Computed values

Formula; Space group; System; Theory; Remark; Result
Heusler Ru2TiSn; Fm-3m; -; r2SCAN with spin–orbit coupling; The undoped crystal's own electrons and holes change the coefficient by 10 μV/K or more up to 10¹⁹ per cm³ at 300 K, up to 10¹⁹ at 600 K and up to 10²⁰ at 900 K, and the second set's often at heavier doping and lower temperature too. Those values hang on the gap, and on giving electrons and holes the same relaxation time. HSE06 gives these bands a gap of 0.66 eV; "Seebeck coefficient at zero doping and 300 K with 1/τ(E) ∝ DOS(E) 246 μV K⁻¹; Seebeck coefficient at zero doping and 600 K with 1/τ(E) ∝ DOS(E) 143 μV K⁻¹; Seebeck coefficient at zero doping and 900 K with 1/τ(E) ∝ DOS(E) 109 μV K⁻¹"
MgZnGaAl2; I4mm; -; PBEsol; -; ρλ figure of merit for c-axis transport 29.16 10⁻¹⁶ Ω m²
trigonal Co2Ga2LaY; P-3m1; -; r²SCAN; -; net magnetization 0.00 μB per atom
triclinic Ag2AsCuO4; P1; F_O, Wyckoff site 1a, (x, y, z) = (0.09, 0.26, 0.26), atomic chemical potentials minimizing the defect formation energy; r2SCAN with HSE06 band edges; -; energy of defect formation with the Fermi level at the gap centre 0.74 eV
β-MoSi2; -; T = 600 K; r²SCAN; -; "median mean free path Λ of thermal energy carriers 19 nm; median group velocity of heat-carrying phonons 4.4 km s⁻¹; median relaxation time τ of the heat carriers 4.3 ps"
orthorhombic CdS2Zn (010); Pmc21; film thickness 20.6 Å; PBEsol; -; surface ionisation energy 5.85 eV
orthorhombic CsMoO6Pa; Imma; -; r²SCAN; -; "energy above the ground-state hull 78 meV per atom; crystal binding energy relative to isolated atoms 6.10 eV/atom; density 5.78 g/cc; E_form (SOC) -2.808 eV/atom"
Ge3TeSe2; P3m1; -; r2SCAN+rVV10; -; "modulus of rigidity (G) 27.3 GPa; E 66.8 GPa; Poisson's ratio (μ) 0.22; density 5.75 g/cc; bulk modulus under hydrostatic loading 35.3 GPa; universal anisotropy index (5G_V/GR + KV/KR − 6) 3.2"